DFT results

Formula, Symmetry, Method, Remark, Result, measured
rhombohedral CoSc2SnO6, R3, r2SCAN+U, -, "band gap pressure coefficient 8.1 meV/GPa; theoretical V(dE_g/dV) -1.45 eV; theoretical aV (lowest direct gap) -1.27 eV; relative change in magnetic moment per unit volumetric strain, (dM/M)/(dV/V) 0.01; bulk modulus of elasticity 179 GPa", -
CuScSe2, P3m1, r2SCAN meta-GGA, -, band gap pressure coefficient -18.7 meV/GPa; theoretical V(dE_g/dV) 1.42 eV; theoretical aV (lowest direct gap) 0.06 eV; bulk modulus of elasticity 76.1 GPa, -
monoclinic Rb2Zn(SeO4)2·6H2O, P21/c, r2SCAN meta-GGA, -, band gap pressure coefficient -16.4 meV/GPa; theoretical V(dE_g/dV) 0.43 eV; theoretical aV (lowest direct gap) -0.76 eV; bulk modulus of elasticity 26.0 GPa, -
cubic Ru2ZrGe, Fm-3m, r2SCAN meta-GGA, -, band gap pressure coefficient 3.8 meV/GPa; theoretical V(dE_g/dV) -0.85 eV; theoretical aV (lowest direct gap) -1.02 eV; bulk modulus of elasticity 223 GPa, -
monoclinic Ag2Zn(CO3)2, C2/m, r2SCAN meta-GGA, -, band gap pressure coefficient 24.4 meV/GPa; theoretical V(dE_g/dV) -1.90 eV; theoretical aV (lowest direct gap) -4.82 eV; bulk modulus of elasticity 77.8 GPa, -
rhombohedral Mg4Te3Se, R3m, r2SCAN+rVV10, -, band gap pressure coefficient 69.5 meV/GPa; theoretical V(dE_g/dV) -2.84 eV; theoretical aV (lowest direct gap) -2.84 eV; bulk modulus of elasticity 40.8 GPa, -
K2S2O6, P321, r2SCAN meta-GGA, -, band gap pressure coefficient 134 meV/GPa; theoretical V(dE_g/dV) -2.04 eV; theoretical aV (lowest direct gap) -2.04 eV; bulk modulus of elasticity 15.3 GPa, -
trigonal CaNi2F6, P-31m, r2SCAN+U, -, "band gap pressure coefficient 7.0 meV/GPa; theoretical V(dE_g/dV) -0.60 eV; theoretical aV (lowest direct gap) -0.52 eV; relative change in magnetic moment per unit volumetric strain, (dM/M)/(dV/V) -0.01; bulk modulus of elasticity 85.4 GPa", -
C24H30B2N2O2, P-1, r2SCAN+rVV10, -, band gap pressure coefficient 11.9 meV/GPa; theoretical V(dE_g/dV) -0.14 eV; theoretical aV (lowest direct gap) -0.14 eV; bulk modulus of elasticity 12.0 GPa, -
tetragonal CrGeSbO6, P42nm, r2SCAN+U, -, "band gap pressure coefficient 30.6 meV/GPa; theoretical V(dE_g/dV) -7.04 eV; theoretical aV (lowest direct gap) -7.44 eV; relative change in magnetic moment per unit volumetric strain, (dM/M)/(dV/V) 0.15; bulk modulus of elasticity 230 GPa", -
orthorhombic lithium antimonate (LiSbO3), Pnna, r2SCAN meta-GGA, -, band gap pressure coefficient 57.8 meV/GPa; theoretical V(dE_g/dV) -6.37 eV; theoretical aV (lowest direct gap) -6.37 eV; bulk modulus of elasticity 110 GPa, -
orthorhombic rubidium ruthenate (Rb2RuO4), Pnma, r2SCAN meta-GGA, -, "band gap pressure coefficient -6.8 meV/GPa; theoretical V(dE_g/dV) 0.16 eV; theoretical aV (lowest direct gap) 0.14 eV; relative change in magnetic moment per unit volumetric strain, (dM/M)/(dV/V) 0.04; bulk modulus of elasticity 24.2 GPa", -
RbPt2S3, R-3m, r2SCAN meta-GGA, -, band gap pressure coefficient -26.7 meV/GPa; theoretical V(dE_g/dV) 0.84 eV; theoretical aV (lowest direct gap) 1.02 eV; bulk modulus of elasticity 31.6 GPa, -
orthorhombic Sm(SeO3)Cl, Pnma, r2SCAN meta-GGA, 4f levels left out, band gap pressure coefficient -52.8 meV/GPa; theoretical V(dE_g/dV) 1.56 eV; bulk modulus of elasticity 29.5 GPa, -
monoclinic Ag2HgGeTe2Se2, C2, r2SCAN+rVV10, -, band gap pressure coefficient 174 meV/GPa; theoretical V(dE_g/dV) -5.57 eV; theoretical aV (lowest direct gap) -5.57 eV; bulk modulus of elasticity 32.1 GPa, -
monoclinic AgSnO(AsO4), C2/c, r2SCAN meta-GGA, -, band gap pressure coefficient 22.9 meV/GPa; theoretical V(dE_g/dV) -2.18 eV; bulk modulus of elasticity 95.3 GPa, -
orthorhombic BaLaAgSe3, Cmcm, r2SCAN+rVV10, -, band gap pressure coefficient -31.0 meV/GPa; theoretical V(dE_g/dV) 1.40 eV; theoretical aV (lowest direct gap) 0.30 eV; bulk modulus of elasticity 45.0 GPa, -
monoclinic Cs2Ba3Cu2Sb2S10, C2/m, r2SCAN+rVV10, -, band gap pressure coefficient -26.7 meV/GPa; theoretical V(dE_g/dV) 0.94 eV; theoretical aV (lowest direct gap) 0.99 eV; bulk modulus of elasticity 35.1 GPa, -
C20H20N6O8Zn, P-1, r2SCAN+rVV10, -, band gap pressure coefficient -73.9 meV/GPa; theoretical V(dE_g/dV) 1.49 eV; bulk modulus of elasticity 20.1 GPa, -
triclinic C14H12N4O3, P-1, r2SCAN+rVV10, -, band gap pressure coefficient -27.1 meV/GPa; theoretical V(dE_g/dV) 0.37 eV; theoretical aV (lowest direct gap) 0.55 eV; bulk modulus of elasticity 13.8 GPa, -
orthorhombic trivanadium heptoxide (V3O7), Pmmn, r2SCAN+U+rVV10, -, "band gap pressure coefficient -17.2 meV/GPa; theoretical V(dE_g/dV) 0.85 eV; theoretical aV (lowest direct gap) 0.79 eV; relative change in magnetic moment per unit volumetric strain, (dM/M)/(dV/V) 0.07; bulk modulus of elasticity 49.2 GPa", -
monoclinic BaGa2SnS6, C2/c, r2SCAN+rVV10, -, band gap pressure coefficient -0.3 meV/GPa; theoretical V(dE_g/dV) 0.02 eV; theoretical aV (lowest direct gap) 0.02 eV; bulk modulus of elasticity 52.8 GPa, -
hexagonal LaMg2ZnP3, P63/mmc, r2SCAN meta-GGA, -, band gap pressure coefficient -37.3 meV/GPa; theoretical V(dE_g/dV) 2.53 eV; bulk modulus of elasticity 67.9 GPa, -
hexagonal Ce3(BO3)2Cl3, P63/m, r2SCAN+U, -, "band gap pressure coefficient -7.2 meV/GPa; theoretical V(dE_g/dV) 0.47 eV; theoretical aV (lowest direct gap) 0.47 eV; relative change in magnetic moment per unit volumetric strain, (dM/M)/(dV/V) 0.04; bulk modulus of elasticity 65.7 GPa", -
tetragonal AgGa5Se8, P-42m, r2SCAN+rVV10, -, band gap pressure coefficient 40.9 meV/GPa; theoretical V(dE_g/dV) -1.70 eV; theoretical aV (lowest direct gap) -1.50 eV; bulk modulus of elasticity 41.6 GPa, -
tetragonal Cu3In3SiSe8, P-4, r2SCAN+rVV10, -, band gap pressure coefficient 45.0 meV/GPa; theoretical V(dE_g/dV) -2.42 eV; theoretical aV (lowest direct gap) -2.42 eV; bulk modulus of elasticity 53.8 GPa, -
rhombohedral ZnBeS2, R3m, r2SCAN meta-GGA, -, band gap pressure coefficient -36.2 meV/GPa; theoretical V(dE_g/dV) 3.10 eV; theoretical aV (lowest direct gap) -4.73 eV; bulk modulus of elasticity 85.9 GPa, -
wurtzite CdTe, P63mc, r2SCAN+rVV10, -, band gap pressure coefficient 76.4 meV/GPa; theoretical V(dE_g/dV) -3.24 eV; theoretical aV (lowest direct gap) -3.24 eV; bulk modulus of elasticity 42.3 GPa, "CdTe (F-43m): pressure slope of the gap = 80 meV/GPa (direct), bulk modulus = 42.9 GPa"